DFT results

We ran r2SCAN on MgZnO2 [I-42d] (remark: signs depend on the cell's orientation) and found that its nonlinear optical coefficient d14 is -3.01 pm/V.
We ran r2SCAN on silicon(IV) oxide [Cmc21] (remark: signs depend on the cell's orientation) and found that its nonlinear optical coefficient d32 is -0.12 pm/V, its nonlinear optical coefficient d33 is 0.11 pm/V and its nonlinear optical coefficient d31 is 0.02 pm/V.
We ran r2SCAN on AgCd2GaS4 [I-42m] (remark: signs depend on the cell's orientation) and found that its nonlinear optical coefficient d14 is -13.0 pm/V.
When indium sesquitelluride [I41md] is calculated with r2SCAN (remark: signs depend on the cell's orientation), the nonlinear optical coefficient d33 is 18.8 pm/V and the nonlinear optical coefficient d31 is -7.92 pm/V.
We ran r2SCAN on Sr6Y2Al4O15 [C2] (remark: signs depend on the cell's orientation) and found that its nonlinear optical coefficient d22 is -0.56 pm/V, its nonlinear optical coefficient d23 is 0.21 pm/V, its nonlinear optical coefficient d16 is -0.02 pm/V and its nonlinear optical coefficient d14 is -0.01 pm/V.
When chlorosodalite (Na4Al3Si3O12Cl) is calculated with r2SCAN (remark: signs depend on the cell's orientation), the nonlinear optical coefficient d14 is 0.30 pm/V.
When Ba2WMoO8 [I-4] is calculated with r2SCAN (remark: signs depend on the cell's orientation), the nonlinear optical coefficient d31 is 0.08 pm/V and the nonlinear optical coefficient d14 is 0.01 pm/V.